CaGa2Te4 (space group Cccm, orthorhombic), at 300 K / r2SCAN+rVV10 / median group speed of heat-carrying modes in the direction of poorest heat conduction: 1.4 km/s / κ-weighted median phonon lifetime for transport along the least conductive direction: 12 ps
K4Be3O5 (space group C2/c, monoclinic), at 300 K / r2SCAN / κ-weighted median phonon group velocity for transport along the most conductive direction: 7.3 km/s / median phonon lifetime (heat-carrying modes, κ_max direction): 0.37 ps
W3MoTe6Se2 (space group P-6m2), at 300 K / r2SCAN+rVV10 / median group speed of heat-carrying modes in the direction of poorest heat conduction: 1.2 km/s / κ-weighted median phonon lifetime for transport along the least conductive direction: 160 ps
KV(SO4)2 (space group R-3, rhombohedral), at 300 K / r2SCAN+U / median group speed of heat-carrying modes in the direction of poorest heat conduction: 1.4 km/s / κ-weighted median phonon lifetime for transport along the least conductive direction: 3.0 ps
Ba2Fe3O8 (space group P-1), at 600 K / r2SCAN+U / κ-weighted median phonon group velocity for transport along the most conductive direction: 2.1 km/s / median phonon lifetime (heat-carrying modes, κ_max direction): 3.6 ps
Y3InS6 (space group Pnnm, orthorhombic), at 300 K / r2SCAN / median group speed of heat-carrying modes in the direction of poorest heat conduction: 1.8 km/s / κ-weighted median phonon lifetime for transport along the least conductive direction: 6.5 ps
BaPtO3 (space group P63mc, hexagonal), at 300 K / r2SCAN / κ-weighted median phonon group velocity for transport along the most conductive direction: 4.8 km/s / median phonon lifetime (heat-carrying modes, κ_max direction): 5.0 ps
Ba4Mn3O7(BO3) (space group Amm2), at 300 K / r2SCAN+U / κ-weighted median phonon group velocity for transport along the most conductive direction: 2.0 km/s / median phonon lifetime (heat-carrying modes, κ_max direction): 1.1 ps
BaLaCuTe3 (space group Pnma), at 300 K / r2SCAN+rVV10 / median group speed of heat-carrying modes in the direction of poorest heat conduction: 1.2 km/s / κ-weighted median phonon lifetime for transport along the least conductive direction: 18 ps
monoclinic TaS3 (space group P21/m), at 300 K / r2SCAN+rVV10 / median group speed of heat-carrying modes in the direction of poorest heat conduction: 1.5 km/s / κ-weighted median phonon lifetime for transport along the least conductive direction: 83 ps
ordered Ga0.5Al0.5O (space group R-3m, rhombohedral), at 300 K / r2SCAN (remark: These force constants put the top of the spectrum at 736 cm⁻¹, where frozen waves give 822, so the fit is doubtful) / κ-weighted median phonon group velocity for transport along the most conductive direction: 3.9 km/s / median phonon lifetime (heat-carrying modes, κ_max direction): 6.7 ps
SbOSe (space group C2, monoclinic), at 600 K / r2SCAN+rVV10 / median group speed of heat-carrying modes in the direction of poorest heat conduction: 1.0 km/s / κ-weighted median phonon lifetime for transport along the least conductive direction: 3.0 ps